{"compound": "Hf₂GeSi₃", "space_group": "Pmmn", "method": "r2SCAN meta-GGA", "unit cell volume [Å³]": 199.1, "number of formula units Z": 2}
{"compound": "VP₄O₁₂", "space_group": "C2/m", "method": "r²SCAN+U", "unit cell volume (Z = 4) [Å³]": 1074}
{"compound": "SnO₂", "space_group": "I-42d", "method": "DFT (PBE)", "volume of the conventional unit cell [Å³]": 258.0, "number of formula units Z": 4, "volume per atom [Å³]": 21.50}
{"compound": "AlGaSe₃", "space_group": "Cc", "method": "rMS-RPBEl", "cell volume [Å³]": 588.5, "number of atoms in the cell": 20}